Y2ZrP3 in I4/mmm | PET-OMat-S (machine-learned potential) | cell volume V 253.4 Å³ | number of formula units Z 2
PbSi3 in C2/m | PBEsol | cell volume V (Z = 4) 385.8 Å³ | volume per atom 24.11 Å³
CdSnZnO3 in P21/m | r2SCAN | cell volume V (12 atoms) 167.6 Å³
TmFe6Ge4Si2 in Cmcm | PBE | cell volume V (Z = 4) 699.9 Å³
Ge3PbC6 in R3m | vdW-DF2 | cell volume V (hexagonal axes, Z = 3) 405.6 Å³ | volume per atom 13.52 Å³
LaNiBi in F-43m | AM05 | cell volume V (12 atoms) 291.1 Å³ | volume per atom 24.26 Å³
Hf2Ni2Bi in P4/mbm | r2SCAN | cell volume V (10 atoms) 174.6 Å³
ScBi3As4 in Pm | r²SCAN+rVV10 | cell volume V (8 atoms) 203.0 Å³
Mn2CrHf2N5 in R-3m | r²SCAN+rVV10 | cell volume V (hexagonal axes) 344.4 Å³ | number of atoms in the cell 30
Ba3SiO in Pm-3m | r²SCAN+rVV10 | cell volume V 151.9 Å³ | number of atoms in the cell 5
KCuSe in P63/mmc | r2SCAN | cell volume V (6 atoms) 144.5 Å³
Pd6Cu2B in Fm-3m | r2SCAN | cell volume V (36 atoms) 498.7 Å³ | volume per atom 13.85 Å³
Mg3SnSTeSe2 in Cm | PET-MAD-S 1.6 (machine-learned potential) | cell volume V (Z = 2) 371.0 Å³ | volume per atom 23.19 Å³
PtAu in Pm | PBEsol | cell volume V (8 atoms) 127.2 Å³
InGaSeS in R3m | r²SCAN+rVV10 | cell volume V (hexagonal axes, 12 atoms) 304.3 Å³
YAl5B2N8 in P3m1 | PBEsol | cell volume V 161.7 Å³ | number of atoms in the cell 16